Computed values

* potassium tetrachlorocobaltate (K2CoCl4) (P21/m, monoclinic): r²SCAN+U+rVV10 shifted to the HSE06 gap refractive index at 589 nm (along b) 1.64, refractive index at 589 nm (at 53° from a) 1.65, refractive index at 589 nm (at 34° from c) 1.65
* Ag5Bi2O6 (P-31m, trigonal): r2SCAN meta-GGA plasma frequency 1.45 eV, rms Fermi velocity 2.03 ×10⁵ m/s, resistivity times mean free path 49.4 ×10⁻¹⁶ Ω m², lowest plasma frequency 1.38 eV, highest plasma frequency 1.59 eV, resistivity times mean free path along best axis 43.3 ×10⁻¹⁶ Ω m²
* KAlTe2 (C2/c, monoclinic): r²SCAN+rVV10 electron density of states mass 0.72 m_e, effective density of conduction states at 300 K 1.5e+19 per cm³, distance to the next conduction band 0.00 eV, hole mass 1.3 m_e, hole density of states mass 2.5 m_e, effective density of valence states at 300 K 1e+20 per cm³
* Tl3NbSe4 (I-43m, cubic): r²SCAN+rVV10 mean on site force constant (Tl) 24 N/m, mean on site force constant (Nb) 345 N/m, mean on site force constant (Se) 97 N/m
* Sc2PtGa2 (P4/mbm, tetragonal): r2SCAN meta-GGA resistivity times mean free path along worst axis 32.2 ×10⁻¹⁶ Ω m²
* Y4Pt9Al24 (P-1, triclinic): r2SCAN meta-GGA resistivity times mean free path along worst axis 68.7 ×10⁻¹⁶ Ω m²
* bcc Ta(100)/orthorhombic MgSiN2(100) interface: r²SCAN+rVV10 shortest distance across 2.07 Å, interface dipole 0.95 eV
* C13H13FN2OS (P-1, triclinic): r²SCAN+rVV10 field gradient Vzz (O) -17.6 ×10²¹ V/m², field gradient's asymmetry (O) 0.04, quadrupole coupling size (O) 10.9 MHz, highest NQR line (O) 3.26 MHz, field gradient Vzz (S) 20.7 ×10²¹ V/m², field gradient's asymmetry (S) 0.60
* MgInF5 (C2/c, monoclinic), hole carriers: r²SCAN + SOC (remark: The holes are so heavy that they may hop rather than move in bands, which the calculation assumes) Seebeck coefficient at 900 K (doping 1e+18 per cm³) 891 μV/K, Seebeck coefficient at 900 K (doping 1e+19 per cm³) 692 μV/K, Seebeck coefficient at 900 K (doping 1e+20 per cm³) 494 μV/K, Seebeck coefficient at 900 K (doping 1e+21 per cm³) 297 μV/K
* Ca2Rh3As4 (Fmmm): r2SCAN meta-GGA electrons per atom (filled shells, Rh 4d) 8.3, band centre from the Fermi level (filled shells, Rh 4d) -3.08 eV, electrons per atom (filled shells, As 4s) 1.7, band centre from the Fermi level (filled shells, As 4s) -11.31 eV, electrons per atom (filled shells, As 4p) 3.7, band centre from the Fermi level (filled shells, As 4p) -3.64 eV
* scandium tantalate (ScTaO4) (C2/m, monoclinic): r2SCAN meta-GGA volume 13.7 Å³ per atom
* LaSbTe (Pnma, orthorhombic): r²SCAN+rVV10 reflectance (450 nm) 40 %, reflectance (550 nm) 33 %, reflectance (633 nm) 40 %, reflectance (650 nm) 42 %
* Rh2TaIn (I4/mmm): r2SCAN meta-GGA formation energy -0.54 eV per atom
* Zr2AuAl (Pmmm, orthorhombic): r2SCAN meta-GGA interband ε2 (0.5 eV) 57, interband ε2 (0.75 eV) 36, interband ε2 (1 eV) 28, interband ε2 (1.25 eV) 22, interband ε2 (1.5 eV) 20, interband ε2 (2 eV) 18
* HgP2 (P63/mmc, hexagonal): HSE06 + SOC undoped carriers of each sign (300 K) 3.6e+16 per cm³, undoped carriers of each sign (600 K) 1.6e+18 per cm³, undoped carriers of each sign (900 K) 8.8e+18 per cm³
* Mg4CdIn3 (P4/mmm, tetragonal): r2SCAN meta-GGA nearest neighbours (Mg–Cd) 3.06 Å, nearest neighbours (Mg–In) 3.16 Å